Calculated properties

Calculations on Te on Sb's site in Ba2GeSb4S10 (space group P42/mbc) (site 8h at 0.13 0.41 0) with r²SCAN+rVV10 with HSE06 band edges (remark: further charges may be stable) yield an E(-/+) - E$_{VBM}$ of 1.03 eV and an E$_{CBM}$ - E(-/+) of 0.83 eV.

With DFT (r2SCAN), we obtain for Y4ScIr5 (space group P4/mmm) an ε$_1$ at 633 nm of -9.5 and a dielectric loss factor ε″ at 633 nm wavelength of 10.

Calculations on AlSb(001) covered by VSi$_2$ with r²SCAN with HSE06 band edges (remark: this method failed a lab check: a barrier's change between two contacts on one III–V crystal; this method failed a lab check: a barrier's change between two nitrides or other such compounds on Si or Ge) yield a Schottky barrier height for electrons of 1.10 eV and a Schottky barrier height for holes of 0.473 eV.

Calculations on Ni$_2$Cu$_3$Al$_3$ (space group #189) with DFT-PBEsol yield a mean atomic volume of 12 Å³/atom.

With DFT (r2SCAN), we obtain for Bi$_2$MgTiO$_6$ (space group #146) (remark: signs depend on the cell's orientation) a r33 (ionic) of 10.6 pm/V, a r13 (ionic) of 7.13 pm/V, a r51 (ionic) of 4.65 pm/V, a r11 (ionic) of 4.13 pm/V, a r41 (ionic) of 3.73 pm/V and a r22 (ionic) of 3.11 pm/V.

With r²SCAN+rVV10, we obtain for glassy B–C–N (26 at.% B, 65 at.% C and 9 at.% N, 2.382 g/cm3) (remark: a learned potential made the glass; this method failed its lab check; its conductivities tend to be low) an Allen-Feldman thermal conductivity at 100 K of 0.449 W/(m K), an Allen-Feldman thermal conductivity at 150 K of 0.829 W/(m K), an Allen-Feldman thermal conductivity at 200 K of 1.21 W/(m K), an Allen-Feldman thermal conductivity at 250 K of 1.56 W/(m K), an Allen-Feldman thermal conductivity at 400 K of 2.30 W/(m K) and an Allen-Feldman thermal conductivity at 500 K of 2.59 W/(m K).

With DFT (r2SCAN), we obtain for Zr5ZnSb3 (space group P63/mcm) a number of electrons in occupied 5p states per Sb atom of 3.6 and an E$_F$-referenced center of mass of the occupied Sb 5p partial DOS of -3.78 eV.

With r²SCAN+rVV10 with HSE06 band edges, we obtain for the 2D heterostructure GaSe/WSeTe (remark: this method failed a lab check: barrier for holes) an E$_v$(WSeTe) - E$_v$(GaSe) of 1.631 eV.

With DFT (r2SCAN), we obtain for CaGeO$_3$ (space group #15) a mean Ca Bader volume of 12.2 Å^3, a mean Ge Bader volume of 8.7 Å^3 and a mean O Bader volume of 16.5 Å^3.

With r²SCAN with HSE06 band edges, we obtain for interstitial hydrogen (H$_{i}$) in La$_2$YRhO$_6$ (space group #14) (remark: further charges may be stable) a ZPL energy for hole capture by the -1 charge state of 2.21 eV, a Franck–Condon shift for hole capture at charge -1 of 1.42 eV, an E$_{em}$ (radiative h⁺ capture, initial charge -1) of 0.79 eV and an emission FWHM at room temperature for hole capture in charge state -1 of 0.70 eV.

With DFT (r2SCAN), we obtain for the (01-12) surface of ZrNb3C4 (space group R-3m) (ending in half a plane of ZrNb over 2 C) an outward shift δz of outer Zr atoms with respect to mid-slab of -0.03 Å and an outward shift δz of outer Nb atoms with respect to mid-slab of -0.26 Å.

With DFT (r2SCAN), we obtain for CsSnFBr$_2$ (space group #11) (remark: doubtful) a direction-averaged hole mass m$_h$ (harmonic mean) of 1.138 m₀.

With DFT-PBEsol, we obtain for a neutral vacancy on the magnesium sublattice (V$_{Mg}$) (site 2 of 3) in Mg$_3$CdZn$_2$Se$_6$ (space group #8) (supercell of 36 atoms) (remark: doubtful: the moment doesn't fit the electron count, so bands are partly filled on this k-mesh) a net spin magnetic moment per cell of 1.251 Bohr magnetons and a largest single-site spin moment (m$_{max}$) of 0.211 Bohr magnetons.

Calculations on YNi$_2$In (space group #194) with OFR2 yield a DOS near E$_F$ (about ±0.2 eV) of 0.703 states/eV per atom.

With r²SCAN+rVV10, we obtain for C15 ZrW$_2$(111) grown on trigonal Ge$_2$Sb$_2$Te$_5$(0001) (remark: this method failed a lab check: work of separation) a work of separation W$_{sep}$ of 2.83 J m⁻².

Calculations on interstitial hydrogen (H$_{i}$) in BaNb$_2$O$_6$ (space group #55) with DD-RSH-CAM yield an E(0/+) - E$_{VBM}$ of 4.65 eV, an E$_{CBM}$ - E(0/+) of 0.48 eV, an E(-/0) - E$_{VBM}$ of 4.77 eV and an E$_{CBM}$ - E(-/0) of 0.36 eV.

With anisotropic Eliashberg theory in r²SCAN, we obtain for Sc$_3$SeS$_2$ (space group #70) a superconducting transition temperature from anisotropic Eliashberg theory with the r2SCAN functional of 3.6 K.

Calculations on Rb3Pm2HoSe6 (space group C2/m) with hybrid DFT (HSE06) (remark: 4f levels left out) yield a computed direct band gap of 3.13 eV.

Calculations on electrons in Ba2NdNbO6 (space group Fm-3m) with hybrid DFT (HSE06) yield a maximum S²σ/τ at room temperature of 39 ×10¹⁰ W/(m K² s), a maximum S²σ/τ at 600 K of 76 ×10¹⁰ W/(m K² s) and a maximum S²σ/τ at 900 K of 110 ×10¹⁰ W/(m K² s).

Calculations on the 2D heterostructure SnS$_2$/WS$_2$ with r²SCAN+rVV10 with HSE06 band edges yield an E$_c$(SnS$_2$) - E$_c$(WS$_2$) of -1.11 eV.

With hybrid DFT (HSE06), we obtain for glassy Ga–As–Te–Se (8 at.% Ga, 42 at.% As, 10.5 at.% Te and 39.5 at.% Se) (remark: a learned potential made the glass) a computed electronic gap not counting tail states of 1.831 eV.

Calculations on NiTiO$_3$ (space group #1) with r²SCAN+U yield a closest Ti–O contact distance of 1.84 Å and a closest Ni–O contact distance of 1.98 Å.

With r²SCAN + spin-orbit coupling, we obtain for n-type carriers in SrMg$_2$P$_2$ (space group #164) a thermoelectric power at room temperature and a carrier density of 1e+18 cm⁻³ of -534 uV/K, a thermoelectric power at room temperature and a carrier density of 1e+19 cm⁻³ of -337 uV/K, a thermoelectric power at room temperature and a carrier density of 1e+20 cm⁻³ of -154 uV/K and a thermoelectric power at room temperature and a carrier density of 1e+21 cm⁻³ of -38 uV/K.

Calculations on NbCr$_4$C$_2$N (space group #166) (double counting: fixed, bands: pbesol, kelvin: 600) with PBEsol+DMFT at 600 K with no U on the anions and a fixed double counting, paramagnetic yield a DMFT bandgap E$_g$ in the PM phase of 0.0 eV, a maximum persistent local magnetic moment along one axis in the paramagnetic state (DMFT) of 2.21 Bohr magnetons and a maximum instantaneous local moment along a single axis (DMFT) of 2.87 Bohr magnetons.

With DFT (r2SCAN), we obtain for Ni$_3$Ir (space group #221) a net magnetization of 0.83 T and a spin polarization ratio at the Fermi level of -60 %.

Calculations on Mn$_8$Cr (space group #139) with PET-OMat-S (machine-learned potential) yield a mean atomic volume of 11 Å³/atom.

Calculations on SrFeP (space group P4/nmm) with r²SCAN+rVV10 yield an electric field gradient (EFG) V$_{zz}$ at phosphorus nuclei of -0.88 ×10²¹ V/m² and a quadrupole asymmetry parameter for phosphorus of 0.01.

Calculations on a vacancy on the calcium sublattice (V$_{Ca}$) in Ca$_3$Ti$_2$O$_7$ (space group #36) (8b position, fractional coordinates 0.19, 0.24, 0.08, optimal growth conditions for forming the defect) with r²SCAN with HSE06 band edges yield a ΔH$_f$ (E$_F$ = E$_{VBM}$ + E$_g$/2) of 1.69 eV.

With DFT (r2SCAN), we obtain for AgGaS$_2$ (space group #31) a D$_{calc}$ of 4.60 g/cm³. In experiments on AgGaS2 (tetragonal, I-42d), the density is 4.701 g/cm³ (single crystal).

Calculations on K$_2$Au$_2$PaTe$_4$ (space group #12) with r²SCAN+rVV10 shifted to the HSE06 gap yield a principal refractive index at 589 nm (axis nearly normal to the ab plane) of 2.87, a refractive index at 589 nm nearly normal to the ac plane of 3.44 and a principal refractive index at 589 nm (8° from a) of 3.40.

Calculations on Mn$_3$Co$_4$Ge (space group #139) with DFT (r2SCAN) yield a CIE L* of 76.

Calculations on Fe(CO3)2 (space group P-3) with r²SCAN+U+rVV10 yield a computed monolayer band gap of 0.00 eV and a computed single-layer bandgap for one spin direction of 2.64 eV.